Calculated properties

## Ca2HfTaSb4 (P2/m)
r²SCAN results
cell volume V (8 atoms): 216.0 Å³
volume per atom: 27.00 Å³

## cubic Ni₃RhSi₈ (Pm3̄m)
r²SCAN results
cell volume V: 161.5 Å³
number of atoms in the cell: 12
volume per atom: 13.46 Å³

## CoAl2 (I4/mmm)
MS-B86bl results
cell volume V: 76.64 Å³
number of atoms in the cell: 6

## tetragonal MgZnSi₂P₄ (I4̄)
r²SCAN results
cell volume V: 317.9 Å³
number of formula units Z: 2
volume per atom: 19.87 Å³